Computed values

| Crystal | Symmetry | Theory | Result |
|---|---|---|---|
| ordered Ge₀.₅Sn₂.₅C | Pmm2 | hybrid DFT (HSE06) | unit cell volume 182.5 Å³; number of atoms in the cell 8 |
| Rb₄LiGaO₄ | I222 | DFT (r2SCAN) | unit cell volume 367.4 Å³; number of formula units Z 2; volume per atom 18.37 Å³ |
| B2 CoFe | Pm3̄m | DFT (PBE) | unit cell volume 23.10 Å³; number of atoms in the cell 2 |
| AlTeBr | P2₁/c | r²SCAN+rVV10 | unit cell volume (Z = 4) 387.1 Å³ |